DFT results

Task: estimate the r²SCAN+rVV10 result for glassy Si0.4As0.2Se0.4 (remark: a learned potential made the glass).
Answer: mass density 3.475 g cm⁻³, elastic modulus (E) 29.479 GPa, mean coordination number (MCN) 3.007, average bond length 2.347 Å and ΔE_form -0.181 eV per atom

Q: What does r2SCAN give for tetragonal Sr2Mg4Zn3Al (P-4m2, No. 115)?
A: The ρ is 3.35 g cm⁻³.

Q: What does r²SCAN+rVV10 give for amorphous Ge19In11Se70 (remark: a learned potential made the glass)?
A: The mass density is 4.563 g cm⁻³, the elastic modulus (E) is 17.571 GPa, the mean coordination number (MCN) is 2.773, the average bond length is 2.476 Å and the ΔE_form is -0.255 eV per atom.

Q: What does r²SCAN+rVV10 give for ZrSnW2N6 (P21/c)?
A: The ρ is 8.66 g cm⁻³, the energy relative to competing phases is 62 meV/atom and the energy of cohesion is 6.20 eV per atom.

Task: estimate the r2SCAN result for orthorhombic Cu3GaO6 (Pnma, No. 62).
Answer: ρ 5.68 g cm⁻³, energy relative to competing phases 45 meV/atom and energy of cohesion 4.10 eV per atom

Task: estimate the r2SCAN result for monoclinic CaMn6AlGe5 (Cm, No. 8).
Answer: ρ 6.13 g cm⁻³

Task: estimate the r²SCAN+rVV10 result for amorphous Ge32Si18Te50 (remark: a learned potential made the glass).
Answer: mass density 4.925 g cm⁻³, elastic modulus (E) 28.884 GPa, mean coordination number (MCN) 3.000, average bond length 2.586 Å and ΔE_form 0.066 eV per atom

Task: estimate the r²SCAN+rVV10 result for AgMg2InTe4 (Pmn21).
Answer: ρ 4.85 g cm⁻³, energy relative to competing phases 12 meV/atom and energy of cohesion 3.10 eV per atom

Task: estimate the r²SCAN+rVV10 result for orthorhombic CeSI (Pbca, No. 61).
Answer: ρ 5.36 g cm⁻³
Experimentally, it has a density of 5.35 g/cm³ (α, 273 K, direct density measurement).

Q: What does r²SCAN+rVV10 give for glassy In2O3-SnO2-WO3-SiO2 (23.5 mol% In2O3, 22.2 mol% WO3 and 12.3 mol% SiO2, balance SnO2) (remark: a learned potential made the glass)?
A: The mass density is 6.34 g cm⁻³.

Q: What does r2SCAN give for Ge4TeO11 (P-1)?
A: The ρ is 6.33 g cm⁻³, the energy relative to competing phases is 59 meV/atom and the energy of cohesion is 4.60 eV per atom.

Task: estimate the r²SCAN+rVV10 result for Cd3TeS2 (Fdd2).
Answer: ρ 5.25 g cm⁻³, energy relative to competing phases 23 meV/atom and energy of cohesion 2.78 eV per atom

Task: estimate the r²SCAN+U result for rhombohedral Co16GeO3(CO3)15 (R32, No. 155).
Answer: ρ 4.29 g cm⁻³ and energy relative to competing phases 26 meV/atom

Q: What does r²SCAN+U give for orthorhombic NiTi11O24 (Pmma, No. 51)?
A: The ρ is 4.34 g cm⁻³ and the energy relative to competing phases is 41 meV/atom.

Q: What does r2SCAN give for trigonal Nb2Ag2Hg7Pb5S4 (P3m1, No. 156)?
A: The ρ is 10.28 g cm⁻³, the energy of cohesion is 2.73 eV per atom and the Fermi-level density of states is 0.32 per eV per atom.

Q: What does HSE06 give for monoclinic ordered NaGaTe0.5Se1.5 (C2, No. 5)?
A: The ρ is 4.011 g cm⁻³, the nearest-neighbor distance averaged over all atoms is 2.556 Å, the length of lattice vector a is 11.91 Å, the b is 6.654 Å, the unit-cell parameter c is 6.801 Å and the cell angle beta (conventional cell) is 122.3 °.

Q: What does r2SCAN give for monoclinic Ga2GeO5 (C2/m, No. 12)?
A: The ρ is 5.23 g cm⁻³, the energy relative to competing phases is 30 meV/atom and the energy of cohesion is 4.93 eV per atom.
When Ga2GeO5 (Pnnm) is measured, the density is 4.98 g/cm³.

Q: What does r2SCAN give for tetragonal IrCu (P4/nmm, No. 129)?
A: The ρ is 16.50 g cm⁻³, the energy relative to competing phases is 23 meV/atom, the energy of cohesion is 5.47 eV per atom and the Fermi-level density of states is 0.53 per eV per atom.

Task: estimate the r2SCAN result for orthorhombic Ti5ON4 (Immm, No. 71).
Answer: ρ 5.42 g cm⁻³, energy relative to competing phases 35 meV/atom, energy of cohesion 6.62 eV per atom and Fermi-level density of states 0.50 per eV per atom

Q: What does r2SCAN give for glassy N28P5W67 (remark: a learned potential made the glass)?
A: The mass density is 15.4 g cm⁻³.

Task: estimate the r2SCAN result for monoclinic Li4Ca3Ge2N6 (C2/m, No. 12).
Answer: ρ 3.56 g cm⁻³, energy relative to competing phases -35 meV/atom and energy of cohesion 4.09 eV per atom

Task: estimate the r2SCAN result for zincblende LiF.
Answer: ρ 2.18 g cm⁻³, energy relative to competing phases 44 meV/atom and energy of cohesion 4.36 eV per atom
As measured, LiF (Fm-3m) has a density of 2.6 g/cm³ (single crystal, 293 K). As measured, LiF (NaCl structure, Fm-3m) has a cohesive energy of 4.39 eV per atom.

Q: What does r2SCAN give for tetragonal CeScSb (I4/mmm, No. 139)?
A: The ρ is 6.00 g cm⁻³ and the energy of cohesion is 4.50 eV per atom.

Q: What does r2SCAN give for orthorhombic Sr2Bi2O5 (Pnma, No. 62)?
A: The ρ is 6.55 g cm⁻³, the energy relative to competing phases is -26 meV/atom and the energy of cohesion is 4.61 eV per atom.
Experiment gives Sr2Bi2O5 (phase not stated) a density of 6.628 g/cm³ (from XRD lattice parameters).